| Crystal | Space group | Method | Remark | Result |
|---|---|---|---|---|
| CsHgInF$_6$ | P312, no. 149 | PET-MAD-S 1.6 (machine-learned potential) | - | conventional cell volume (9 atoms) 193.8 Å³ |
| TiAl$_3$Cu$_{12}$ | Fmm2, no. 42 | EAM (force field) | doubtful: it relaxed to a cell whose proportions differ from the given one's by over 8% | conventional cell volume 853.8 Å³; number of formula units Z 4; volume per atom 13.34 Å³ |
| Ca4Pd3Ag | Im-3m | r²SCAN | - | conventional cell volume (16 atoms) 357.0 Å³ |
| ZrTi4N | C2/c | r²SCAN | - | conventional cell volume (Z = 4) 383.8 Å³ |
| CaB$_2$SnO$_6$ | R$\bar{3}$, no. 148 | SevenNet-0 (machine-learned potential) | - | conventional cell volume (hexagonal axes, Z = 3) 341.9 Å³ |
| AlIn$_3$SbP$_3$ | R3m, no. 160 | PBE+D3 | - | conventional cell volume (hexagonal axes, 24 atoms) 642.2 Å³ |
| La$_2$Ga$_4$O$_9$ | Pbam, no. 55 | r²SCANh | - | conventional cell volume (30 atoms) 392.7 Å³; volume per atom 13.09 Å³ |
| InBNSb | R3m | SCAN | - | conventional cell volume (hexagonal axes, 12 atoms) 207.1 Å³ |
| Hf$_2$Ge | I4/mcm, no. 140 | PET-OMAD-S (machine-learned potential) | - | conventional cell volume 226.1 Å³; number of formula units Z 4 |
| Si8Ge6SnC | Cm | PBEsol | - | conventional cell volume 651.7 Å³; number of atoms in the cell 32 |
| TiAs (titanium arsenide) | Fm$\bar{3}$m, no. 225 | r²SCAN | - | conventional cell volume (Z = 4) 138.4 Å³ |
| Ba2IrZnN | P4/mmm | N12 | - | conventional cell volume (5 atoms) 123.9 Å³ |
| Al$_2$TiN$_3$ | Cmmm, no. 65 | HSE06 | - | conventional cell volume (Z = 4) 208.5 Å³ |
| Si$_7$C | P$\bar{4}$3m, no. 215 | PBEsol | - | conventional cell volume 137.5 Å³; number of formula units Z 1; volume per atom 17.19 Å³ |
| CsCl-type AlNi | - | PBEsol | - | conventional cell volume (Z = 1) 23.46 Å³; volume per atom 11.73 Å³ |
| IrPtSi$_2$ | Pmn2$_1$, no. 31 | SevenNet-0 (machine-learned potential) | - | conventional cell volume 120.0 Å³; number of atoms in the cell 8 |
| Al$_2$PSb | R3m, no. 160 | LDA | - | conventional cell volume (hexagonal axes) 291.7 Å³; number of formula units Z 3 |
| Ca$_2$LuInSe$_4$ | Cmmm, no. 65 | r²SCAN | - | conventional cell volume (16 atoms) 430.6 Å³ |
| Te (tellurium) | Pm$\bar{3}$m, no. 221 | LDA | - | conventional cell volume 30.75 Å³; number of atoms in the cell 1; volume per atom 30.75 Å³ |
| BeCdZn$_2$S$_4$ | R3m, no. 160 | r²SCAN+D3(BJ)-ATM+SOC | - | conventional cell volume (hexagonal axes, Z = 3) 464.8 Å³; volume per atom 19.37 Å³ |
| FeNi$_{12}$Rh$_5$ | Cmmm, no. 65 | r²SCAN | - | conventional cell volume (Z = 2) 421.2 Å³; volume per atom 11.70 Å³ |
| Ga5AlN3Sb3 | P3m1 | PBE | - | conventional cell volume (12 atoms) 237.1 Å³; volume per atom 19.76 Å³ |
| CaMgTl$_2$Al | F222, no. 22 | SevenNet-l3i5 (machine-learned potential) | doubtful: it relaxed to a cell whose proportions differ from the given one's by over 8% | conventional cell volume 526.6 Å³; number of formula units Z 4 |
| NaNdZr$_2$O$_6$ | Fm$\bar{3}$m, no. 225 | MACE-MPA-0 (machine-learned potential) | - | conventional cell volume (Z = 4) 571.9 Å³ |